{"formula": "BaSm₂CoO₅", "sg": "Immm", "xc": "r2SCAN+U", "unit-cell volume [Å³]": 262.1, "number of formula units Z": 2, "volume per atom [Å³]": 14.56}
{"formula": "CoPt2", "sg": "Immm", "xc": "r2SCAN", "unit-cell volume (Z = 2) [Å³]": 84.52}
{"formula": "NaHf₃Zr₆Al₆C₁₂Bi₂", "sg": "P-3m1", "xc": "r2SCAN", "unit-cell volume [Å³]": 417.9, "number of atoms in the cell": 30, "volume per atom [Å³]": 13.93}
{"formula": "Cd₃N", "sg": "P-6m2", "xc": "MACE-MPA-0 (machine-learned potential)", "unit-cell volume [Å³]": 74.85, "number of atoms in the cell": 4, "volume per atom [Å³]": 18.71}
{"formula": "TaNi₂", "sg": "P6/mmm", "xc": "MACE-MPA-0 (machine-learned potential)", "unit-cell volume (3 atoms) [Å³]": 39.41, "volume per atom [Å³]": 13.14}
{"formula": "Ag₅InSn", "sg": "C2/c", "xc": "r2SCAN", "unit-cell volume (Z = 4) [Å³]": 537.9}
{"formula": "CaCdAsCl", "sg": "P-6m2", "xc": "LDA", "unit-cell volume (Z = 1) [Å³]": 106.5, "volume per atom [Å³]": 26.62}
{"formula": "Ac2RuO5", "sg": "I4/m", "xc": "r2SCAN", "unit-cell volume [Å³]": 519.4, "number of atoms in the cell": 32}